## Er2Si2O7 (C2/m)
DFT-r2SCAN results
NN Si–O separation: 1.62 Å
NN Er–O separation: 2.22 Å

## FrHTe (#38)
r2SCAN+rVV10 results
shortest H–H distance: 0.75 Å
shortest Te–Te distance: 2.81 Å
NN Fr–H separation: 3.30 Å

## BiSbAs (C2/m)
r2SCAN+rVV10 results
NN Sb–As separation: 2.69 Å
NN Bi–As separation: 2.83 Å

## CrMo7 (#166)
DFT-r2SCAN results
shortest Cr–Cr distance: 2.68 Å
NN Mo–Cr separation: 2.70 Å
shortest Mo–Mo distance: 2.71 Å

## Nb5Zr (#65)
DFT-r2SCAN results
shortest Nb–Nb distance: 2.77 Å
NN Zr–Nb separation: 2.93 Å

## Ga3CuLa3Ge2 (#189)
DFT-r2SCAN results
NN Cu–Ga separation: 2.71 Å
NN La–Cu separation: 2.94 Å
NN Ga–Ge separation: 2.95 Å

## Ba3Co2Sn7 (Cmmm)
DFT-r2SCAN results
NN Co–Sn separation: 2.59 Å
NN Ba–Sn separation: 3.42 Å

## Zn3Mg8Ba3 (#71)
DFT-r2SCAN results
NN Mg–Zn separation: 2.79 Å
NN Ba–Zn separation: 3.53 Å
NN Ba–Mg separation: 3.59 Å

## NpRa4N5 (#79)
DFT-r2SCAN results
NN Np–N separation: 2.07 Å
NN Ra–N separation: 2.78 Å

## Rb2CuCr4O14·2H2O (#2)
DFT-r2SCAN results
NN O–H separation: 0.98 Å
NN Cr–O separation: 1.59 Å
NN Cu–O separation: 1.93 Å
NN Rb–O separation: 2.85 Å

## Na2S (#194)
DFT-r2SCAN results
NN Na–S separation: 2.67 Å
shortest Na–Na distance: 3.13 Å

## InBeF5 (#15)
DFT-r2SCAN results
NN Be–F separation: 1.54 Å
NN In–F separation: 2.07 Å

## AgSr3 (#63)
DFT-r2SCAN results
NN Sr–Ag separation: 3.28 Å

## K4CaZn3F12 (Im-3m)
DFT-r2SCAN results
NN Zn–F separation: 1.96 Å
NN Ca–F separation: 2.18 Å
NN K–F separation: 2.93 Å

## Ca2Ag4Al5 (Fmmm)
DFT-r2SCAN results
NN Ag–Al separation: 2.62 Å
shortest Al–Al distance: 2.73 Å
NN Ca–Ag separation: 3.14 Å

## BiSn3Au4Sr2 (#115)
DFT-r2SCAN results
NN Au–Sn separation: 2.65 Å
NN Au–Bi separation: 2.90 Å
NN Sr–Au separation: 3.59 Å

## PuNpK2Te4 (#10)
r2SCAN+rVV10 results
NN Pu–Te separation: 3.16 Å
NN Np–Te separation: 3.17 Å
NN K–Te separation: 3.54 Å

## IrNaIO6 (#149)
DFT-r2SCAN results
NN I–O separation: 1.93 Å
NN Ir–O separation: 1.99 Å
NN Na–O separation: 2.41 Å

## AgZr5Sb3 (#193)
DFT-r2SCAN results
NN Zr–Ag separation: 2.84 Å
shortest Zr–Zr distance: 2.94 Å
NN Zr–Sb separation: 2.97 Å

## PtRhCr2 (#25)
DFT-r2SCAN results
NN Cr–Pt separation: 2.67 Å
NN Cr–Rh separation: 2.67 Å

## NiAsS (P21/c)
DFT-r2SCAN results
NN Ni–S separation: 2.29 Å
NN As–S separation: 2.32 Å

## PdRb3H5 (#127)
DFT-r2SCAN results
NN Pd–H separation: 1.65 Å
NN Rb–H separation: 2.83 Å

## In6Ni4Ba (#121)
DFT-r2SCAN results
shortest Ni–Ni distance: 2.55 Å
NN Ni–In separation: 2.60 Å
NN Ba–In separation: 3.35 Å

## Co12Fe4Y4B3C (#187)
DFT-r2SCAN results
NN Co–C separation: 2.00 Å
NN Co–B separation: 2.02 Å
NN Fe–Co separation: 2.43 Å
NN Y–Co separation: 2.88 Å
NN Y–Fe separation: 2.92 Å